Simulation summary

Cs2NaCoF6 (R-3m, No. 166) was studied in DFT (PBEsol) (remark: other calculations of this phase find no net moment), where its total magnetic moment equals 4.0 μB/formula unit.
Within r2SCAN meta-GGA, CoIrGa2 (Fm-3m, No. 225) is found to have a total magnetic moment of 0.00 μB/formula unit.
Within r2SCAN meta-GGA, Ca4Ga2PaTaO12 (P-1, No. 2) is found to have a total magnetic moment of 0.00 μB/formula unit.
Ba4Sr15Mg (P4/mmm, No. 123) was studied in r2SCAN meta-GGA, where its total magnetic moment equals 0.00 μB/formula unit.
Within r2SCAN+U, Ge2VO6 (C2/c, No. 15) is found to have a total magnetic moment of 1.00 μB/formula unit.
Within r2SCAN meta-GGA, Be4SeF6 (F-43m, No. 216) is found to have a total magnetic moment of 0.00 μB/formula unit.
Within r2SCAN meta-GGA, GdIrSi3 (I4mm) is found to have a total magnetic moment of 0.00 μB/formula unit.
Within DFT (PBEsol), Ni3Fe (P6_3/mmc, No. 194) is found to have a total magnetic moment of 4.60 μB/formula unit.